Calculated properties

At the DD-RSH-CAM level, KC2N2I [C2/m] (+1% uniaxial strain along [010]) shows a calculated smallest direct gap of 8.122 eV.
According to r²SCAN, orthorhombic Ba2AuGeSi2 [Fmmm, No. 69] has an average net Bader charge per Ba atom of 1.27 e, an average net Bader charge per Au atom of -1.07 e, an average net Bader charge per Ge atom of -0.73 e and an average net Bader charge per Si atom of -0.37 e.
According to HSE06, a tetragonal Si3Ge(112) [diamond structure (110)]/chalcopyrite MgGeP2(110) junction (remark: not checked against measurements) has a valence band offset (Si3Ge relative to MgGeP2) of 1.01 eV and a conduction band offset (Si3Ge relative to MgGeP2) of -0.24 eV.
At the r²SCAN level, the (10-11) surface of SrMg2P2O8 [P-3] (11.8 Å film) shows a conduction band minimum below the vacuum level of 1.73 eV.
At the OFR2 level, monoclinic TiSi39C40 [Pm, No. 6] shows a formation enthalpy of -0.25 eV/atom.
According to DD-RSH-CAM, the Cr(Li) defect in orthorhombic Li2GeO3 (lithium metagermanate) [Cmc21, No. 36] has a transition level ε(+/-) measured from the VBM of 6.38 eV and a transition level ε(+/-) measured down from the CBM of 1.72 eV.
At the r2SCAN+SOC level, tetragonal Zn3MnSe4 [I-42m, No. 121] shows a MCA constant of 0.012 MJ/m³ and a MAE of 0.014 meV per magnetic atom.
According to r2SCAN+rVV10, triclinic H5As3O10 (triarsenic acid) [P-1, No. 2] has an elastic constant C24 of -10.3 GPa, an elastic constant C25 of -6.4 GPa, an elastic constant C26 of -1.8 GPa, an elastic constant C34 of 2.0 GPa, an elastic constant C35 of -19.4 GPa and an elastic constant C36 of -4.4 GPa.